crystal, symmetry, method, result
intermetallic Ti2VAu, P4/mmm, r2SCAN, cell volume 63.22 Å³; number of formula units Z 1
tin silicide (Sn3Si), R3m, r2SCAN, conventional cell volume (hexagonal axes) 375.0 Å³; number of formula units Z 3
alpha-TiPt, -, vdW-DF3-opt1, unit cell volume (Z = 2) 60.93 Å³
indium antimonide (In5Sb3), I4/mmm, PBE, volume of the conventional unit cell 445.3 Å³; number of formula units Z 2; volume per atom 27.83 Å³
Hg2Zn2S3Se, Pm, Stillinger-Weber (force field), unit cell volume 184.4 Å³; number of formula units Z 1
LaNiSiH, P4/nmm, r2SCAN, cell volume (Z = 2) 128.9 Å³; volume per atom 16.11 Å³
intermetallic Co3Cu5, R-3m, r2SCAN, "volume of the conventional unit cell (hexagonal axes, 48 atoms) 537.1 Å³; volume per atom 11.19 Å³"
barium strontium tungsten oxide (Ba2SrWO6), C2/m, r2SCAN, unit cell volume 316.8 Å³; number of formula units Z 2; volume per atom 15.84 Å³
intermetallic CoNiZn2, P4/mmm, PBEsol, cell volume 45.38 Å³; number of formula units Z 1
intermetallic SmTh, R-3m, r2SCAN, unit cell volume (hexagonal axes) 196.4 Å³; number of formula units Z 3; volume per atom 32.73 Å³
tetrabromostannane (SnBr4), I-42m, r²SCAN+D3(BJ), conventional cell volume 363.9 Å³; number of formula units Z 2
Pb4CGe3, P3m1, PET-OMAD-S (machine-learned potential), volume of the conventional unit cell (Z = 1) 210.5 Å³; volume per atom 26.31 Å³